{"formula": "Li2Te", "sg": "P-43m", "xc": "r2SCAN meta-GGA", "formation energy [eV/atom]": -1.11, "experiment": "Li2Te (Fm-3m): formation enthalpy -85 kcal/mol (298 K)"}
{"formula": "orthorhombic YBCS", "sg": "#71", "xc": "r2SCAN meta-GGA", "volume [A^3/atom]": 14.0}
{"formula": "rhombohedral Cu₃TaTeSe₃", "sg": "#160", "xc": "r2SCAN+rVV10", "magnetic moment per atom [Bohr magnetons per atom]": 0.00}
{"formula": "tetragonal NiRh", "sg": "#141", "xc": "r2SCAN meta-GGA", "magnetic moment per atom [Bohr magnetons per atom]": 0.83}
{"formula": "BAlN2", "sg": "P-4m2", "xc": "PET-OMAD-S (machine-learned potential)", "remark": "without LO-TO splitting", "highest optical phonon frequency at Γ [cm^-1]": 922}
{"formula": "rhombohedral LiSrCa₃C₆N₃", "sg": "#160", "xc": "r2SCAN meta-GGA", "volume [A^3/atom]": 13.5}
{"formula": "monoclinic (H₃O)UO₂(PO₄)·3H₂O", "sg": "#4", "xc": "r2SCAN+rVV10", "volume [A^3/atom]": 9.9}
{"formula": "TiAl3-type TaGa₃", "xc": "DFT (PBEsol)", "speed of sound (longitudinal, polycrystalline) [km s⁻¹]": 4.946, "polycrystalline transverse sound velocity [km s⁻¹]": 2.876, "Debye temperature from elastic constants [K]": 382.0}
{"formula": "trigonal PbAl₂C₂", "sg": "#164", "xc": "SevenNet-l3i5 (machine-learned potential)", "modulus of rigidity (Hill average) [GPa]": 40.26, "Young's modulus (Voigt–Reuss–Hill average) [GPa]": 107.3, "elastic constant C11 [GPa]": 230.9, "elastic constant C12 [GPa]": 74.83, "elastic constant C13 [GPa]": 58.60, "elastic constant C33 [GPa]": 143.4}
{"formula": "trigonal MgCdTe₂", "sg": "#156", "xc": "PET-OMAD-S (machine-learned potential)", "modulus of rigidity (Hill average) [GPa]": 12.01, "Young's modulus (Voigt–Reuss–Hill average) [GPa]": 32.54, "elastic constant C11 [GPa]": 54.52, "elastic constant C12 [GPa]": 31.73, "elastic constant C13 [GPa]": 25.44, "elastic constant C33 [GPa]": 61.61}
{"formula": "cubic TcAl₄", "sg": "#229", "xc": "r2SCAN meta-GGA", "calculated energy band gap [eV]": 0.00}
{"formula": "trigonal HgZn₂S₂Te", "sg": "#156", "xc": "HSE06 hybrid DFT", "calculated direct band gap [eV]": 0.792}
{"formula": "tetragonal AlB₂N₂P", "sg": "#119", "case": "+1.2% (001) biaxial strain", "xc": "DFT (PBEsol)", "elastic constant C13 [GPa]": 129.9, "elastic constant C33 [GPa]": 371.8, "elastic constant C44 [GPa]": 191.9, "strain energy [meV/atom]": 3.296, "mean in-plane stress (negative in compression) [GPa]": 4.714, "Poisson's ratio ν_H in the Hill approximation": 0.187}
{"formula": "AlB2-type TaB₂", "xc": "r2SCAN meta-GGA", "⟨ρλ⟩ (orientational average) [10⁻¹⁶ Ω m²]": 5.739, "product of resistivity and electron mean free path in the ab plane [10⁻¹⁶ Ω m²]": 5.839, "(ρλ)_c [10⁻¹⁶ Ω m²]": 5.549, "Poisson's ratio ν_H in the Hill approximation": 0.227, "speed of sound (longitudinal, polycrystalline) [km s⁻¹]": 6.972, "polycrystalline transverse sound velocity [km s⁻¹]": 4.144}
{"formula": "K4Fe3Cl12", "sg": "I4/mmm", "xc": "r2SCAN+U+rVV10", "magnetic moment per atom [Bohr magnetons per atom]": 0.00}
{"formula": "tetragonal CuAgIn₂Te₄", "sg": "#82", "xc": "DFT (PBEsol)", "volume [A^3/atom]": 31.3}